Calculated properties

| compound | space group | system | theory | conduction band minimum below the vacuum level [eV] | experiment |
|---|---|---|---|---|---|
| rhombohedral Y3IrO6 (21-34) surface | #148 | YO2-terminated, with YIrO2 beneath, from the bulk band edges | r²SCAN | 1.13 | - |
| tetragonal Cd4TeSeS2 (110) surface | #121 | Cd-terminated, with 2 S beneath, from the bulk band edges | r²SCAN+rVV10 | 4.70 | - |
| SrAg2Te2 | P-3m1 | (10-11) surface, 3.5 Å film | HSE06 | 2.85 | - |
| tetragonal GeSiS4 (101) surface | #82 | terminated by half a layer of S, with S and Si beneath, from the bulk band edges | r²SCAN | 5.11 | - |
| tetragonal Al2PAs (110) surface | #122 | 9.8 Å thick | HSE06 | 4.46 | - |
| AgGaSeS | Cc | (110) surface, ending in S over Ga, from the bulk band edges | r²SCAN | 4.83 | - |
| orthorhombic Ba3MgGeN4 (001) surface | #52 | terminated by 3 Ba, with 2 N beneath, from the bulk band edges | r²SCAN | 0.18 | - |
| monoclinic Ba2MnSi2O7 (110) surface | #15 | O-terminated, with O and BaSi beneath, from the bulk band edges | HSE06 | 1.19 | - |
| monoclinic Ca2HfSnN4 (31-1) surface | #10 | terminated by N (out of Ca2HfSnN4), with Ca2HfSnN3 (out of Ca2HfSnN4) and Ca2HfSnN4 beneath, from the bulk band edges | HSE06 | 2.09 | - |
| MoO3 | Pna21 | (110) surface, ending in 2 O over Mo2O3, from the bulk band edges | r²SCAN | 5.90 | MoO3 (Pnma): surface electron affinity 6.4 eV |
| orthorhombic lanthanum cuprate (010) surface | - | O-terminated, with La beneath, from the bulk band edges | r²SCAN | 3.13 | - |
| monoclinic calcium peroxide (10-1) surface | #15 | O-terminated, with Ca beneath, from the bulk band edges | HSE06 | 0.85 | - |
| C14H16N2O8Zn | P-1 | (110) surface, ending in H over 2 H, H (out of 3 H) and C, from the bulk band edges | r²SCAN+rVV10 | 3.16 | - |
| trigonal SrMg2P2 (10-12) surface | #164 | terminated by half a layer of Sr, with Mg beneath, from the bulk band edges | HSE06 | 1.57 | - |
| HfS2 | Fd-3m | (100) surface, ending in HfS2 over HfS2, from the bulk band edges | HSE06 | 5.14 | - |
| monoclinic Ag2Ga2TeS3 (001) surface | #5 | Ag-terminated, with Te beneath, from the bulk band edges | HSE06 | 3.94 | - |
| monoclinic Mg(ClO4)2·2H2O (001) surface | #12 | O-terminated, with Cl beneath, from the bulk band edges | r²SCAN+rVV10 | 2.90 | - |
| monoclinic Bi3InMo2O12 (110) surface | #15 | O-terminated, with O, Mo, half a layer of O, O, O, Bi and Bi beneath, from the bulk band edges | HSE06 | 4.92 | - |
| monoclinic Cu2SiS3 (010) surface | - | S-terminated, with CuSiS beneath, from the bulk band edges | HSE06 | 3.52 | - |
| monoclinic PTO (110) surface | #13 | O-terminated, with PbTi beneath, from the bulk band edges | HSE06 | 2.89 | - |
| monoclinic BaGaSbO5 (100) surface | #15 | O-terminated, with O and BaGaSbO beneath, from the bulk band edges | HSE06 | 3.77 | - |
| tetragonal Sr2MgRhO6 (110) surface | #87 | Sr2O2-terminated, with O beneath, from the bulk band edges | r²SCAN | 4.21 | - |
| cubic SiAs4Se8 (311) surface | #216 | As-terminated, with half a layer of Se and As beneath, from the bulk band edges | r²SCAN+rVV10 | 4.39 | - |
| LiScSiO4 | Pnma | (010) surface, ending in half a plane of Li over O, from the bulk band edges | r²SCAN | 1.93 | - |